First-principles data

With r2SCAN, we obtain for Ca2Ge (space group Pnma) (at 300 K) a lattice thermal conductivity of 1.8 W/(m K), an isotopically pure lattice thermal conductivity of 1.8 W/(m K), a lattice thermal conductivity in 100 nm grains of 1.5 W/(m K), a lattice thermal diffusivity of 1.3 mm²/s, an isochoric heat capacity of 1.43 MJ/(m³ K) and a heat capacity weighted anharmonic linewidth percent of frequency of 2.0.
Calculations on Li2LuMnSe4 (space group P2/m) with PBEsol yield a density of states within about 0.2 eV of the Fermi level of 0.227 states/eV per atom, a spin polarisation near the Fermi level of 99.70 % and a largest spin moment on one atom of 3.661 μB.
Calculations on Sr5Ga2Sn5 (space group C2/m) with r2SCAN yield a reflectance (450 nm) of 46 %, a reflectance (550 nm) of 47 %, a reflectance (633 nm) of 48 % and a reflectance (650 nm) of 48 %.
Calculations on aluminate sodalite Cd4Al6O12S with r2SCAN yield a field gradient Vzz (Cd) of -3.84 ×10²¹ V/m², a field gradient's asymmetry (Cd) of 0.00, a field gradient Vzz (Al) of 0.35 ×10²¹ V/m², a field gradient's asymmetry (Al) of 0.00, a quadrupole coupling size (Al) of 1.25 MHz and a highest NQR line (Al) of 0.374 MHz.
With r2SCAN, we obtain for a neutral silicon monovacancy in CoNiSi (space group Pnma) (Si-rich) a unrelaxed formation energy of 2.77 eV and a change of net moment of 0.6 μB.
Calculations on TiAu2 (space group P6/mmm) with r2SCAN yield a lattice constant a of 4.630 Å, a lattice constant c of 2.746 Å, a density of 14.39 g/cm³, a mean distance to the nearest neighbour of 2.697 Å and a mean distance from Au to its 11 nearest neighbours of 2.867 Å.
Calculations on CsHg2InSe4 (space group I222) with PET-MAD-S 1.6+D3(BJ) (machine-learned potential) yield a formation energy of -0.70 eV per atom.
With r²SCAN+rVV10, we obtain for AuGeP (space group P21/c) a volume of 19.6 Å³ per atom.